Simulation summary

SrLa3Ag4 (space group P4/mmm); r2SCAN; compression modulus: 49 GPa
Co1 Mn3 Nb2 (10-12) surface (space group P63/mmc, no. 194); r2SCAN; surface energy: 2.6 J m-2
Al8 Fe4 Nd1 (space group I4/mmm, no. 139); r2SCAN; average Bader volume of Nd: 18.7 Å3; average Bader volume of Fe: 19.3 Å3; average Bader volume of Al: 12.3 Å3
Br3 Cs1 Mg1 (space group P63/mmc, no. 194); r2SCAN+rVV10; average Cs Bader charge: 0.87 e; average Mg Bader charge: 1.71 e; average Br Bader charge: -0.86 e